## CdHgZn5O7 (R3m)
MACE-MPA-0+D3(BJ) (machine-learned potential) results
cell volume (hexagonal axes, 42 atoms): 564.4 Å³

## wurtzite MgS (P63mc)
PBEsol results
cell volume: 90.08 Å³
number of atoms in the cell: 4
volume per atom: 22.52 Å³

## LaPdGeO (P4/nmm, tetragonal)
r2SCAN+D3(BJ)-ATM results
cell volume (8 atoms): 143.6 Å³

## InGaAs2 (Cmmm)
MACE-MPA-0 (machine-learned potential) results
cell volume: 1357 Å³
number of formula units Z: 12

## V3Pd6CuAg2 (Cmmm)
PBEsol results
cell volume (Z = 2): 340.9 Å³

## calcite-type FeBO$_3$ (R$\bar{3}$c, rhombohedral)
AM05 results
cell volume (hexagonal axes, Z = 6): 265.2 Å³
volume per atom: 8.840 Å³

## Mn$_2$Pd$_6$Ag intermetallic (C2/m, monoclinic)
PBEsol results
remark: not the ground state
cell volume: 264.0 Å³
number of formula units Z: 2
volume per atom: 14.67 Å³

## skutterudite IrSb$_3$
HSE06 results
cell volume: 797.4 Å³
number of formula units Z: 8

## manganese iron boride MnFe$_2$B$_4$ (Immm, orthorhombic)
r2SCAN results
cell volume: 111.0 Å³
number of formula units Z: 2
volume per atom: 7.930 Å³

## C$_6$H$_6$N$_2$O$_2$ (Pna2$_1$, orthorhombic)
rVV10 results
cell volume (64 atoms): 584.2 Å³
volume per atom: 9.128 Å³

## CsKFe$_2$VO$_5$(PO$_4$) (C2/m, monoclinic)
r2SCAN+U results
cell volume (Z = 4): 931.8 Å³
volume per atom: 15.53 Å³

## BaSrZn$_6$In intermetallic (P3m1, trigonal)
HSE06 results
cell volume: 206.3 Å³
number of formula units Z: 1

## bismuth zinc fluoride BiZnF$_5$ (C2/c, monoclinic)
r2SCAN results
cell volume: 432.6 Å³
number of atoms in the cell: 28

## Hf$_3$GeO (Cmcm, orthorhombic)
PET-OMAD-S (machine-learned potential) results
cell volume: 315.0 Å³
number of formula units Z: 4

## Sc$_2$VPO$_8$ (Amm2, orthorhombic)
SevenNet-0 (machine-learned potential) results
cell volume: 307.7 Å³
number of formula units Z: 2

## Cd3ZnS4 (I-42m)
r2SCAN results
cell volume (16 atoms): 380.3 Å³
volume per atom: 23.77 Å³